Calculated properties

Compound	Space group	Theory	Remark	Result
In4GaAs5	R3m	r²SCAN+rVV10	-	cell volume (hexagonal axes) 810.6 Å³; number of atoms in the cell 30; volume per atom 27.02 Å³
rock-salt GeTe	-	PBEsol	-	cell volume 205.0 Å³; number of atoms in the cell 8
K₂CuP	Cmcm	r²SCAN	-	cell volume (Z = 4) 417.8 Å³
La₃Zn₂In₄	C2/m	PBEsol	-	cell volume 463.8 Å³; number of formula units Z 2; volume per atom 25.76 Å³
CdAl₃Sb₅	I4₁/a	r²SCAN+rVV10	-	cell volume (Z = 16) 4512 Å³; volume per atom 31.33 Å³
LuNi4Ge	F-43m	r²SCAN	-	cell volume 314.7 Å³; number of formula units Z 4
wurtzite-derived Mg₂PN₃	-	HSE06+D3	-	cell volume (Z = 4) 250.1 Å³
BaAgAl₂	R3̄m	r²SCAN-L	-	cell volume (hexagonal axes, Z = 3) 323.1 Å³; volume per atom 26.93 Å³
CsCoCrCl₆	F4̄3m	r²SCAN	-	cell volume 916.2 Å³; number of atoms in the cell 36; volume per atom 25.45 Å³
Na₂AgBiS₄	I4̄	PBEsol	doubtful: it relaxed to a cell whose proportions differ from the given one's by over 8%	cell volume 432.1 Å³; number of formula units Z 2
Pb2ZrSnO6	R3m	SevenNet-0 (machine-learned potential)	-	cell volume (hexagonal axes) 441.6 Å³; number of atoms in the cell 30
MgCd₂SbClI₂	Pm	r²SCAN	-	cell volume 266.0 Å³; number of atoms in the cell 7; volume per atom 38.00 Å³
Au10CdSn	C2	PBE	-	cell volume (Z = 2) 451.6 Å³; volume per atom 18.82 Å³
SnGe3O8	C2/m	PBEsol	-	cell volume 241.8 Å³; number of atoms in the cell 24
NbSiC₂	P3m1	MACE-MPA-0 (machine-learned potential)	-	cell volume (12 atoms) 149.3 Å³; volume per atom 12.44 Å³
TaNb₃Pt₈	Immm	HSE12s	-	cell volume 383.3 Å³; number of formula units Z 2
BeO	F4̄3m	PBEsol	-	cell volume (8 atoms) 55.00 Å³
AgInSe₂	C2/m	r²SCAN	-	cell volume (Z = 2) 221.7 Å³; volume per atom 27.72 Å³
W₇Mo₅	C2/m	PBEsol	-	cell volume 372.9 Å³; number of atoms in the cell 24
V₅Pd	Cmmm	optPBE-vdW	-	cell volume 164.6 Å³; number of formula units Z 2
LiH2PO4·H2O	P1	r²SCAN+rVV10	-	cell volume (22 atoms) 192.9 Å³
SrMgPt2Zn	I-4m2	PET-MAD-S 1.6 (machine-learned potential)	-	cell volume 205.1 Å³; number of formula units Z 2
Pd₅Si	R32	r²SCAN	-	cell volume (hexagonal axes) 259.3 Å³; number of formula units Z 3
CrIr	P6̄m2	r²SCAN	-	cell volume (Z = 1) 25.76 Å³